Calculated properties

We ran DD-RSH-CAM on Mg on Sc's site in SrSc2F8 (C2/m) and found that its transition level above valence band (0/-1) is 3.51 eV and its transition level below conduction band (0/-1) is 8.43 eV. When a substitutional Ga impurity at the Dy site (Ga_Dy) in cubic Dy2O3 (position 8a, x/a = 0, y/b = 0, z/c = 0) is calculated with r²SCAN with HSE06 band edges (remark: 4f levels left out), the transition level above valence band (+1/0) is 0.89 eV, the transition level below conduction band (+1/0) is 4.60 eV, the transition level above valence band (0/-2) is 4.61 eV and the transition level below conduction band (0/-2) is 0.88 eV. We ran r²SCAN with HSE06 band edges on Mg on Al's site in chalcopyrite CuAlSe2 (I-42d) and found that its transition level above valence band (0/-1) is 0.11 eV and its transition level below conduction band (0/-1) is 2.17 eV. When a substitutional La impurity at the Ca site (La_Ca) in scheelite-type CaMoO4 is calculated with HSE06 (remark: further charges may be stable), the transition level above valence band (+1/0) is 4.39 eV and the transition level below conduction band (+1/0) is 0.67 eV. When a native Si interstitial (Si_i) in orthorhombic Cu2SiS3 (Cmc21, #36) is calculated with HSE06, the transition level above valence band (+2/0) is 0.52 eV, the transition level below conduction band (+2/0) is 1.94 eV, the transition level above valence band (0/-1) is 1.14 eV, the transition level below conduction band (0/-1) is 1.32 eV, the transition level above valence band (-1/-2) is 1.61 eV and the transition level below conduction band (-1/-2) is 0.86 eV. We ran r²SCAN with HSE06 band edges on C on O's site in Sc2TeO6 (P42/mnm) (site 4f at 0.29 0.29 0) (remark: further charges may be stable) and found that its transition level above valence band (+4/+2) is 2.02 eV, its transition level below conduction band (+4/+2) is 2.33 eV, its transition level above valence band (+2/+1) is 2.44 eV, its transition level below conduction band (+2/+1) is 1.91 eV, its transition level above valence band (+1/-2) is 2.94 eV and its transition level below conduction band (+1/-2) is 1.40 eV. We ran HSE06 on W on Hf's site next to interstitial H in monoclinic HfO2 (P21/c) and found that its transition level above valence band (+3/+2) is 2.61 eV, its transition level below conduction band (+3/+2) is 3.08 eV, its transition level above valence band (+2/+1) is 3.25 eV, its transition level below conduction band (+2/+1) is 2.43 eV, its transition level above valence band (+1/0) is 3.44 eV and its transition level below conduction band (+1/0) is 2.24 eV. We ran DD-RSH-CAM on Ta on Ge's site in Ge4Se3S (P-1) (site 2i at 0.24 0.62 0.62) and found that its transition level above valence band (-1/-2) is 1.38 eV and its transition level below conduction band (-1/-2) is 0.07 eV. When a substitutional As impurity at the N site (As_N) in Si0.4286N0.5714 glass (⟨…⟩ over sites) is calculated with HSE06 (remark: this method failed its lab check in oxides; a learned potential made the glass), the transition level above valence band (+1/0) is 0.51 eV and the transition level below conduction band (+1/0) is 3.70 eV. We ran r²SCAN+rVV10 with HSE06 band edges on a substitutional Li impurity at the Cd site (Li_Cd) in tetragonal AgCd2InS4 (I-42m, #121) and found that its transition level above valence band (0/-1) is 0.10 eV and its transition level below conduction band (0/-1) is 1.66 eV. When a N vacancy defect (Vac_N) in monoclinic C8H4F3N (P21/c, #14) is calculated with DD-RSH-CAM, the transition level above valence band (+1/0) is 1.89 eV, the transition level below conduction band (+1/0) is 4.80 eV, the transition level above valence band (0/-1) is 5.88 eV and the transition level below conduction band (0/-1) is 0.81 eV. We ran HSE06 on a substitutional Br impurity at the Se site (Br_Se) in trigonal AgScSe2 (P-3m1, #164) and found that its transition level above valence band (+1/0) is 1.50 eV and its transition level below conduction band (+1/0) is 0.02 eV. When a Ru interstitial defect (Ru_i) in rhombohedral AlF3 is calculated with r²SCAN with HSE06 band edges (remark: further charges may be stable), the transition level above valence band (+4/+3) is 0.88 eV, the transition level below conduction band (+4/+3) is 9.63 eV, the transition level above valence band (+3/+2) is 3.23 eV and the transition level below conduction band (+3/+2) is 7.28 eV. We ran PBE0 on the Mg-F pair (Mg_Zr–F_O) in monoclinic ZrO2 (P21/c, #14) (remark: the host may rearrange around F_O–Mg_Zr(+1)) and found that its transition level above valence band (+1/-1) is 1.52 eV. We ran PBE0 on a H interstitial defect (H_i) in cubic Y2O3 and found that its transition level above valence band (+1/-1) is 3.87 eV. We ran r²SCAN with HSE06 band edges on a substitutional Sn impurity at the Ga site (Sn_Ga) in orthorhombic BaGaF5 (P212121, #19) and found that its transition level above valence band (+1/-1) is 5.75 eV and its transition level below conduction band (+1/-1) is 2.79 eV. When B on Si's site in CaSi(BO3)2 (R-3) is calculated with HSE06, the transition level above valence band (+3/+2) is 0.57 eV, the transition level below conduction band (+3/+2) is 7.28 eV, the transition level above valence band (+2/+1) is 1.40 eV, the transition level below conduction band (+2/+1) is 6.46 eV, the transition level above valence band (+1/-1) is 2.24 eV and the transition level below conduction band (+1/-1) is 5.61 eV. We ran HSE06 on Si on Al's site in Cu2InAlS4 (I-42m) (remark: further charges may be stable) and found that its transition level above valence band (+1/0) is 1.73 eV and its transition level below conduction band (+1/0) is 0.03 eV. We ran r²SCAN with HSE06 band edges on an O vacancy defect (Vac_O) in trigonal Ba3P6O6N8 (P-3, #147) (remark: further charges may be stable) and found that its transition level above valence band (+2/+1) is 0.54 eV, its transition level below conduction band (+2/+1) is 5.49 eV, its transition level above valence band (+1/0) is 1.12 eV and its transition level below conduction band (+1/0) is 4.91 eV. When Bi on In's site in bixbyite In2O3 (Ia-3) (site 24d at 0.28 0 0.25) is calculated with HSE06 (remark: further charges may be stable), the transition level above valence band (+2/+1) is 1.52 eV, the transition level below conduction band (+2/+1) is 1.07 eV, the transition level above valence band (+1/0) is 1.69 eV and the transition level below conduction band (+1/0) is 0.91 eV. We ran HSE06 on interstitial Ta in BaTa2O6 (P-31m) and found that its transition level above valence band (+2/+1) is 4.43 eV, its transition level below conduction band (+2/+1) is 1.50 eV, its transition level above valence band (+1/0) is 4.73 eV, its transition level below conduction band (+1/0) is 1.20 eV, its transition level above valence band (0/-1) is 4.83 eV and its transition level below conduction band (0/-1) is 1.10 eV. When F on O's site in CdZn3O4 (Pmn21) (site 2a at 0 0.8 0.13) is calculated with HSE06 (remark: further charges may be stable), the transition level above valence band (+1/0) is 1.96 eV and the transition level below conduction band (+1/0) is 0.02 eV. We ran r2SCAN on the Sn-Cl pair (Sn_Ga–Cl_O) in β-Ga2O3 (C2/m, #12) (remark: at or just beyond a band edge in HSE06) and found that its transition level above valence band (+2/0) is 3.32 eV. When Zn on Ba's site in Ba2ZnSi2O7 (C2/c) is calculated with r²SCAN with HSE06 band edges, the transition level above valence band (+1/0) is 1.11 eV, the transition level below conduction band (+1/0) is 4.81 eV, the transition level above valence band (0/-1) is 4.43 eV, the transition level below conduction band (0/-1) is 1.48 eV, the transition level above valence band (-1/-2) is 4.74 eV and the transition level below conduction band (-1/-2) is 1.17 eV. We ran r²SCAN with HSE06 band edges on a substitutional Pb impurity at the Bi site (Pb_Bi) in monoclinic BiCdS2Br (C2/m, #12) (remark: further charges may be stable) and found that its transition level above valence band (+1/-1) is 0.40 eV and its transition level below conduction band (+1/-1) is 2.18 eV. When a substitutional C impurity at the N site (C_N) in B1 AlN is calculated with HSE06, the transition level above valence band (+2/+1) is 0.11 eV, the transition level below conduction band (+2/+1) is 5.94 eV, the transition level above valence band (+1/0) is 0.45 eV, the transition level below conduction band (+1/0) is 5.61 eV, the transition level above valence band (0/-1) is 0.81 eV and the transition level below conduction band (0/-1) is 5.25 eV. When a substitutional In impurity at the Cd site (In_Cd) in orthorhombic ordered Mg0.25Cd0.75Te (Amm2, #38) (position 2a, x/a = 0, y/b = 0, z/c = 0.5) is calculated with HSE06 (remark: further charges may be stable), the transition level above valence band (+1/0) is 1.90 eV and the transition level below conduction band (+1/0) is 0.02 eV. We ran HSE06 on a native Tl interstitial (Tl_i) in orthorhombic TlVO(SO4)2 (P212121, #19) (remark: further charges may be stable) and found that its transition level above valence band (+1/0) is 1.67 eV and its transition level below conduction band (+1/0) is 1.05 eV. We ran HSE06 on a substitutional Sb impurity at the Sn site (Sb_Sn) in monoclinic ordered MgSnAs1.5P0.5 (C2, #5) and found that its transition level above valence band (+1/0) is 1.36 eV and its transition level below conduction band (+1/0) is 0.13 eV. We ran HSE06 on C on O's site in gamma-BiB3O6 (P21/c) (site 4e at 0.23 0.58 0.94) and found that its transition level above valence band (+4/+3) is 2.26 eV, its transition level below conduction band (+4/+3) is 2.67 eV, its transition level above valence band (-1/-2) is 2.73 eV and its transition level below conduction band (-1/-2) is 2.20 eV. We ran r²SCAN with HSE06 band edges on interstitial Ag in AgAlO2 (Pna21) and found that its transition level above valence band (+1/0) is 2.32 eV and its transition level below conduction band (+1/0) is 0.07 eV. We ran HSE06 on a substitutional N impurity at the Se site (N_Se) in hexagonal Rb2Se2 (P-62m, #189) (Wyck. 2e, frac. coords [0, 0, 0.3]) and found that its transition level above valence band (+1/0) is 1.08 eV and its transition level below conduction band (+1/0) is 0.80 eV.